Computed values

Formula  Space group  Method  Result
CdHg4S5  I-4m2  DFT-PBEsol  unit-cell volume (20 atoms) 514.9 Å³
Cd$_{4}$S$_{2}$SeTe  P4mm, no. 99  optB88-vdW  unit cell volume (8 atoms) 202.2 Å³
Mg$_{2}$Mn$_{2}$S$_{3}$Te  Pm, no. 6  DFT (LDA)  unit cell volume 150.7 Å³; number of formula units Z 1
Ag$_{2}$S$_{3}$  Fdd2, no. 43  r2SCAN+rVV10  volume of the unit cell (Z = 8) 892.8 Å³
Sc$_{5}$ZrAl$_{3}$  P6$_{3}$/mcm, no. 193  DFT-r2SCAN  unit cell volume 380.7 Å³; number of atoms in the cell 18
Ti$_{5}$B$_{4}$S$_{3}$  P$\bar{6}$m2, no. 187  DFT-PBEsol  unit-cell volume 134.2 Å³; number of formula units Z 1
Hf$_{2}$InC  R$\bar{3}$m, no. 166  SCAN+rVV10  cell volume (hexagonal axes) 205.2 Å³; number of atoms in the cell 12
SnSSe  R3m  rVV10  volume of the unit cell (hexagonal axes) 440.8 Å³; number of atoms in the cell 18
Rh$_{2}$IrS$_{4}$  C2/m, no. 12  r2SCAN+rVV10  cell volume (14 atoms) 224.6 Å³; volume per atom 16.04 Å³
Ta2Ni3Ru3  P-6m2  DFT-r2SCAN  cell volume (Z = 1) 107.4 Å³
shandite Ni$_{3}$Pb$_{2}$S$_{2}$  -  vdW-DF2  volume of the unit cell (hexagonal axes, 21 atoms) 429.9 Å³
RbAuCl3  I4/mmm  DFT-PBE  cell volume V (20 atoms) 625.2 Å³
Bi2Sb2S3Te3  Cm  PET-OMat-S+D3(BJ) (machine-learned potential)  unit-cell volume 574.5 Å³; number of formula units Z 2
Co$_{2}$TaSi$_{2}$  I4/mmm, no. 139  SG4  unit cell volume 124.0 Å³; number of formula units Z 2
Ni2Rh9Cu  P4/mmm  DFT-r2SCAN  volume of the conventional unit cell (Z = 1) 158.5 Å³; volume per atom 13.21 Å³
LiBe2AlS4  Pc  DFT-PBE  volume of the unit cell 271.5 Å³; number of formula units Z 2